First-principles data

At the DFT (PBEsol) level, AlIn3NP3 (Cm) shows a conventional cell volume of 337.2 Å³ and a number of atoms in the cell of 16.
At the DFT-LDA level, Al3GaN2P2 (P3m1) shows a conventional cell volume of 119.5 Å³ and a number of formula units Z of 1.
At the hybrid DFT (HSE06) level, BiIr2Ti2Sb (P-4m2) shows a conventional cell volume of 117.5 Å³, a number of formula units Z of 1 and a volume per atom of 19.58 Å³.
At the DFT (PBEsol) level, SnC5Si2 (I-4) shows a conventional cell volume of 163.2 Å³ and a number of formula units Z of 2.
According to DFT (PBEsol), In2Te5 (I4/m) has a conventional cell volume of 465.0 Å³ and a number of formula units Z of 2.
At the EAM (force field) level, Pt3Mo (P4/mmm) shows a conventional cell volume of 61.05 Å³, a number of formula units Z of 1 and a volume per atom of 15.26 Å³.
According to DFT-LDA, PdTeSe (P213) has a conventional cell volume (Z = 4) of 251.1 Å³.
According to r2SCAN+rVV10, Al2TeSe4 (I4/m) has a conventional cell volume (14 atoms) of 362.2 Å³.
At the DFT (r2SCAN) level, ReScC2 (R3m) shows a conventional cell volume (hexagonal axes, 12 atoms) of 130.4 Å³.
According to DFT (r2SCAN), IrCrO4 (I41md) has a conventional cell volume (Z = 4) of 243.4 Å³.
According to DFT-LDA, IrCsRb2Cl6 (I4/m) has a conventional cell volume (20 atoms) of 586.5 Å³ and a volume per atom of 29.32 Å³.
At the MS-PBEl level, TaNi3AlGa (P4mm) shows a conventional cell volume of 75.30 Å³, a number of formula units Z of 1 and a volume per atom of 12.55 Å³.
According to PET-OMAD-S (machine-learned potential), Al2RhIr (Cmme) has a conventional cell volume (Z = 4) of 219.7 Å³ and a volume per atom of 13.73 Å³.
According to DFT (r2SCAN), SnTiMn2Ba4O11 (P42/mmc) has a conventional cell volume of 521.7 Å³ and a number of formula units Z of 2.
According to DFT (PBE), Nb4Te3 (R-3m) has a conventional cell volume (hexagonal axes) of 462.8 Å³, a number of formula units Z of 3 and a volume per atom of 22.04 Å³.
According to DFT (r2SCAN), NaLiTcF6 (P-31c) has a conventional cell volume (18 atoms) of 227.3 Å³.
According to DFT (PBE), Al2NAs (P3m1) has a conventional cell volume of 65.18 Å³ and a number of formula units Z of 1.
According to hybrid DFT (HSE06), Sr2O3 (I41/amd) has a conventional cell volume of 305.6 Å³ and a number of atoms in the cell of 20.
According to DFT (r2SCAN), InPt2TiSc (P42/mnm) has a conventional cell volume (Z = 4) of 359.4 Å³ and a volume per atom of 17.97 Å³.
At the DFT (PBE) level, AlBiLa2O6 (P-6m2) shows a conventional cell volume (Z = 1) of 160.7 Å³ and a volume per atom of 16.07 Å³.
According to DFT (r2SCAN), CuCaAs (P63/mmc) has a conventional cell volume of 118.7 Å³ and a number of formula units Z of 2.
At the r2SCAN+rVV10 level, LiMg3AlTeSe4 (R-3m) shows a conventional cell volume (hexagonal axes, 60 atoms) of 1357 Å³ and a volume per atom of 22.62 Å³.
At the DFT (r2SCAN) level, SrP6 (Fddd) shows a conventional cell volume (Z = 8) of 1182 Å³.
At the r2SCAN+D4 level, WMoO6 (P4mm) shows a conventional cell volume of 111.5 Å³ and a number of atoms in the cell of 8.